Calculated properties

[DFT (LDA)] LiHSe (space group Ama2): static dielectric constant κ = 5
[r2SCAN+U and HSE06] MnInGaF6 (space group P312, no. 149): static dielectric constant κ = 12
[DFT-r2SCAN] Y3Sb5O12 (space group I-43m, no. 217): static dielectric constant κ = 18
[r2SCANh] delafossite silver indium oxide (space group R-3m, no. 166): static dielectric constant κ = 8
[DFT-r2SCAN] Ge3(PO4)F3 (space group P1, no. 1): static dielectric constant κ = 9
[PBE0] wolframite nickel tungstate: static dielectric constant κ = 15 [experiment: static permittivity 17.4 (298 K, eps11, at 5-500 kHz)]
[r2SCAN and r2SCAN+rVV10] HfP2Se6 (space group R3, no. 146): static dielectric constant κ = 10
[r2SCAN and HSE06] Na2CoSe2 (space group Ibam, no. 72): static dielectric constant κ = 10
[r2SCAN+D4] BaSr2H3O3Br3 (space group R3, no. 146): static dielectric constant κ = 8
[DFT-r2SCAN] α-lithium orthoborate: static dielectric constant κ = 6 [experiment: static permittivity 5 (ceramic, microwave frequency, sintered at 600 C)]
[DFT-PBEsol] MgCdS2 (space group I-42d, no. 122): static dielectric constant κ = 8
[r2SCAN and r2SCAN+rVV10] IrTe6Br3 (space group R-3c, no. 167): static dielectric constant κ = 23